a-Ge–Sb–Se–S (29 at.% Ge, 12 at.% Sb, 37 at.% Se and 22 at.% S) / r²SCAN with HSE06's shift (remark: a learned potential made the glass) / refractive index at 1550 nm 2.863
a-Ge–Te–Se (7 at.% Ge, 24 at.% Te and 69 at.% Se) / r²SCAN with HSE06's shift (remark: a learned potential made the glass) / refractive index at 1550 nm 3.143
a-Sb–Te–Se (40 at.% Sb, 23 at.% Te and 37 at.% Se) / r²SCAN with HSE06's shift (remark: a learned potential made the glass) / refractive index at 1550 nm 3.852
amorphous Ge36Se42S22 / r²SCAN with HSE06's shift (remark: a learned potential made the glass) / refractive index at 1550 nm 2.427
a-Ge–As–Se (38 at.% Ge, 28 at.% As and 34 at.% Se) / r²SCAN with HSE06's shift (remark: a learned potential made the glass) / refractive index at 1550 nm 3.793
a-Ge–Sb–Te–Se (14 at.% Ge, 18 at.% Sb, 51 at.% Te and 17 at.% Se) / r²SCAN with HSE06's shift (remark: a learned potential made the glass) / refractive index at 1550 nm 4.200
a-P–Te (12 at.% P and 88 at.% Te) / r²SCAN with HSE06's shift (remark: a learned potential made the glass) / refractive index at 1550 nm 4.906